Calculated properties

[r2SCAN] Ga3InZr6 (Cmcm, No. 63): hull distance = 34 meV per atom, cohesive energy = 5.03 eV per atom, electronic density of states at the Fermi level N(E_F) = 0.70 per eV per atom, band value of the electronic specific heat coefficient = 16.6 mJ/(mol K²), mass density = 6.96 g cm⁻³
[r²SCAN+U] V3ZnO8 (Iba2, No. 45): C_V at 50 K = 29 J/(mol K), C_V at 100 K = 89 J/(mol K), C_V at 200 K = 173 J/(mol K), C_V at 298 K = 217 J/(mol K), C_V at 600 K = 270 J/(mol K), C_V at 1000 K = 288 J/(mol K)
[r²SCAN+rVV10] Se-As-Ge glass (11 at.% As and 11 at.% Ge, balance Se) (remark: a learned potential made the glass): lattice vibrational entropy at room temperature = 5.09 k_B per atom, zero-point vibrational energy (ZPVE) = 26.5 meV per atom
[r²SCAN+rVV10] AmSe2Cl2 (C2/m, No. 12): hull distance = 129 meV per atom, cohesive energy = 3.63 eV per atom, electronic density of states at the Fermi level N(E_F) = 0.35 per eV per atom, band value of the electronic specific heat coefficient = 4.15 mJ/(mol K²), mass density = 5.13 g cm⁻³, formation energy E_f calculated with spin–orbit coupling (SOC) = -1.514 eV per atom
[ab initio molecular dynamics (r²SCAN, at a learned potential's melting point)] Ga6Au3Ca2 (P-62m, No. 189): latent heat of melting from ab initio MD = 161 kJ/mol, relative volume change upon fusion = 3.3 %, volume per atom of the crystalline phase at the predicted melting temperature (DFT-MD) = 21.19 Å³/atom, AIMD liquid density at the calculated melting point = 7.52 g cm⁻³, mean atomic D_liq at the calculated T_m (ab initio MD) = 0.9 10⁻⁵ cm²/s, DFT-MD melt DOS(E_F) at the computed melting point = 0.38 per eV and atom
[r²SCAN+U] copper manganite (CuMn2O4) (Imma, No. 74): hull distance = 29 meV per atom, electronic density of states at the Fermi level N(E_F) = 0.09 per eV per atom, band value of the electronic specific heat coefficient = 1.47 mJ/(mol K²), mass density = 5.37 g cm⁻³ [experiment: CuMn2O4 (Fd-3m): density 5270 kg/m³, or 5.27 g/cm³]
[r²SCAN+rVV10] SiYON glass (23.1 at.% Si, 14.8 at.% Y, 49.7 at.% O and 12.4 at.% N) (remark: a learned potential made the glass): lattice vibrational entropy at room temperature = 1.94 k_B per atom, zero-point vibrational energy (ZPVE) = 89.5 meV per atom
[r2SCAN] Pt2RuHf (P4/mmm, No. 123): hull distance = 35 meV per atom, cohesive energy = 6.88 eV per atom, electronic density of states at the Fermi level N(E_F) = 0.59 per eV per atom, band value of the electronic specific heat coefficient = 5.56 mJ/(mol K²), mass density = 17.8 g cm⁻³, formation energy E_f calculated with spin–orbit coupling (SOC) = -0.869 eV per atom
[r2SCAN] In2SrN2 (P63/mmc, No. 194): C_V at 50 K = 26.5 J/(mol K), C_V at 100 K = 59.0 J/(mol K), C_V at 200 K = 93.0 J/(mol K), C_V at 298 K = 107.5 J/(mol K), C_V at 600 K = 120.0 J/(mol K), C_V at 1000 K = 123.0 J/(mol K)
[r2SCAN] PdLaBa2O6 (Fm-3m, No. 225): hull distance = 58 meV per atom, cohesive energy = 5.21 eV per atom, electronic density of states at the Fermi level N(E_F) = 0.55 per eV per atom, band value of the electronic specific heat coefficient = 13.1 mJ/(mol K²), mass density = 6.52 g cm⁻³
[r²SCAN+U] CoCu3O6 (Cmmm, No. 65): electronic density of states at the Fermi level N(E_F) = 0.21 per eV per atom, band value of the electronic specific heat coefficient = 5.1 mJ/(mol K²), mass density = 5.88 g cm⁻³
[PET-MAD, harmonic, on a structure that the potential relaxed and DFT didn't] GaSc2O4 (C2/m, No. 12): edge ratio ν_high/ν_low of the lowest-lying vibrational band gap predicted by an ML potential (1 for a gapless spectrum) = 1, zero-point energy from a machine-learned potential = 66.2 meV per atom, vibrational entropy at 298 K from a machine-learning potential = 126.7 J/(mol K)
[r²SCAN+rVV10] amorphous Al92Hf8 oxynitride with 50% N (remark: a learned potential made the glass): lattice vibrational entropy at room temperature = 1.58 k_B per atom, zero-point vibrational energy (ZPVE) = 91.0 meV per atom
[r2SCAN] PtRh8Y3 (R-3m, No. 166): hull distance = 0.0 meV per atom, cohesive energy = 5.80 eV per atom, electronic density of states at the Fermi level N(E_F) = 0.74 per eV per atom, band value of the electronic specific heat coefficient = 21.0 mJ/(mol K²), mass density = 10.32 g cm⁻³, formation energy E_f calculated with spin–orbit coupling (SOC) = -0.663 eV per atom
[r2SCAN] Pd7As2Se2 (C2/m, No. 12): hull distance = 108 meV per atom, cohesive energy = 3.86 eV per atom, electronic density of states at the Fermi level N(E_F) = 0.38 per eV per atom, band value of the electronic specific heat coefficient = 9.7 mJ/(mol K²), mass density = 9.13 g cm⁻³
[PBEsol+DMFT] Ni5Au6 (Immm, No. 71): Sommerfeld coefficient γ = 82.97 mJ/(mol K²)